monoclinic CaO4 (calcium oxide) (space group P2/m, No. 10); DFT-LDA; unit-cell volume (Z = 1): 58.01 Å³; volume per atom: 11.60 Å³
orthorhombic HInO2 (space group Pmn2_1, No. 31); r2SCAN+rVV10; unit-cell volume: 79.59 Å³; number of atoms in the cell: 8; volume per atom: 9.948 Å³
rhombohedral LaPt2Ga intermetallic (space group R-3m, No. 166); vdW-DF2; unit-cell volume (hexagonal axes, 12 atoms): 278.9 Å³
tetragonal MgIn2Se4 (magnesium indium selenide) (space group I-4, No. 82); HSE06 hybrid DFT; unit-cell volume (Z = 2): 405.5 Å³; volume per atom: 28.96 Å³
hexagonal LaCo4Zn intermetallic (space group P-6m2, No. 187); PET-OMat-S (machine-learned potential); unit-cell volume: 90.25 Å³; number of formula units Z: 1
orthorhombic Nb2Al intermetallic (space group Fmmm, No. 69); N12; unit-cell volume: 202.8 Å³; number of atoms in the cell: 12; volume per atom: 16.90 Å³
KNa2Cu3P2 (space group R-3m); r2SCAN meta-GGA; unit-cell volume (hexagonal axes): 466.8 Å³; number of formula units Z: 3; volume per atom: 19.45 Å³
Y3Al2 (space group P4/mbm); r2SCAN meta-GGA; unit-cell volume: 268.6 Å³; number of atoms in the cell: 10
PdSiS3 (space group C2/m); r2SCAN+rVV10; unit-cell volume (20 atoms): 414.6 Å³; volume per atom: 20.73 Å³
tetragonal Fe3SnAl2 intermetallic (space group P4/mmm, No. 123); PET-OMat-S (machine-learned potential); unit-cell volume: 77.95 Å³; number of formula units Z: 1
hexagonal GdHTe (space group P-6m2, No. 187); r2SCAN meta-GGA; unit-cell volume (Z = 1): 60.42 Å³
monoclinic AgZn6AlTe2S6 (space group Cm, No. 8); r2SCAN meta-GGA; unit-cell volume (32 atoms): 704.0 Å³
orthorhombic LaIrIn2 intermetallic (space group Cmcm, No. 63); OFR2; unit-cell volume: 365.1 Å³; number of atoms in the cell: 16
Pd (space group Fm-3m); EAM (force field); unit-cell volume: 58.89 Å³; number of atoms in the cell: 4; volume per atom: 14.72 Å³
rhombohedral FrLuSe2 (francium lutetium selenide) (space group R-3m, No. 166); HISS; unit-cell volume (hexagonal axes): 383.8 Å³; number of formula units Z: 3; volume per atom: 31.98 Å³
GeS2 (space group P42/nmc); DFT-LDA; unit-cell volume: 123.2 Å³; number of atoms in the cell: 6